{"compound": "orthorhombic V3InN", "space_group": "Cmcm", "method": "MACE-MPA-0 (machine-learned potential)", "G_VRH [GPa]": 47.15, "E_VRH [GPa]": 128.6, "Poisson's ratio (Hill)": 0.363, "isotropic aggregate VP [km/s]": 5.612, "transverse elastic wave velocity in the polycrystal [km/s]": 2.599, "θD from elastic constants [K]": 366.9}
{"compound": "trigonal In6P3AsSb2", "space_group": "P3m1", "method": "PET-OMAD-S (machine-learned potential)", "G_VRH [GPa]": 22.60, "E_VRH [GPa]": 59.27, "c11 [GPa]": 85.13, "c12 [GPa]": 36.45, "c13 [GPa]": 32.88, "c33 [GPa]": 97.19}
{"compound": "monoclinic AgAlTeSe", "space_group": "Pm", "method": "PET-MAD-S 1.6 (machine-learned potential)", "G_VRH [GPa]": 13.90, "E_VRH [GPa]": 37.84, "highest zone-center phonon frequency of the computed cell [1/cm]": 410.7, "alloy formation enthalpy from the Pmn21 parent compounds AgAlTe2 and AgAlSe2 [meV per atom]": 12.07, "Poisson's ratio (Hill)": 0.361, "isotropic aggregate VP [km/s]": 3.546}
{"compound": "monoclinic Ga4AlInN4SbP", "space_group": "Cm", "method": "PET-OMat-S (machine-learned potential)", "G_VRH [GPa]": 57.63, "E_VRH [GPa]": 145.7, "highest zone-center phonon frequency of the computed cell [1/cm]": 571.8, "Poisson's ratio (Hill)": 0.264, "isotropic aggregate VP [km/s]": 5.708, "transverse elastic wave velocity in the polycrystal [km/s]": 3.232}
{"compound": "Hf3Sn", "space_group": "Pm-3n", "method": "PET-MAD-S 1.6 (machine-learned potential)", "G_VRH [GPa]": 41.08, "E_VRH [GPa]": 108.7, "c11 [GPa]": 192.8, "c12 [GPa]": 57.45, "c44 [GPa]": 29.06, "Poisson's ratio (Hill)": 0.323}
{"compound": "Cu2CoSiSe4", "space_group": "Fmm2", "method": "SevenNet-0 (machine-learned potential)", "G_VRH [GPa]": 18.11, "E_VRH [GPa]": 49.60, "highest zone-center phonon frequency of the computed cell [1/cm]": 343.4, "Poisson's ratio (Hill)": 0.370, "isotropic aggregate VP [km/s]": 4.102, "transverse elastic wave velocity in the polycrystal [km/s]": 1.866}
{"compound": "monoclinic VAu", "space_group": "P21/m", "method": "DFT (PBEsol)", "G_VRH [GPa]": 29.15, "E_VRH [GPa]": 83.08, "Poisson's ratio (Hill)": 0.425, "isotropic aggregate VP [km/s]": 4.079, "transverse elastic wave velocity in the polycrystal [km/s]": 1.473, "θD from elastic constants [K]": 200.6}
{"compound": "cubic MgPbF6", "space_group": "Fm-3m", "method": "PET-MAD-S 1.6 (machine-learned potential)", "G_VRH [GPa]": 35.50, "E_VRH [GPa]": 92.55, "c11 [GPa]": 187.8, "c12 [GPa]": 23.90, "c44 [GPa]": 18.67, "Poisson's ratio (Hill)": 0.304}
{"compound": "cubic ZrCu4Cd", "space_group": "F-43m", "method": "MACE-MPA-0 (machine-learned potential)", "G_VRH [GPa]": 52.25, "E_VRH [GPa]": 137.6, "c11 [GPa]": 180.0, "c12 [GPa]": 97.23, "c44 [GPa]": 61.08, "Poisson's ratio (Hill)": 0.316}
{"compound": "TiGe2O6", "space_group": "P-31m", "method": "SevenNet-0 (machine-learned potential)", "G_VRH [GPa]": 109.8, "E_VRH [GPa]": 278.6, "c11 [GPa]": 358.6, "c12 [GPa]": 154.0, "c13 [GPa]": 124.4, "c33 [GPa]": 295.3}
{"compound": "rhombohedral NaCdBr3", "space_group": "R-3", "method": "MACE-MPA-0 (machine-learned potential)", "G_VRH [GPa]": 7.41, "E_VRH [GPa]": 19.81, "c11 [GPa]": 33.26, "c12 [GPa]": 17.27, "c13 [GPa]": 13.14, "c33 [GPa]": 29.43}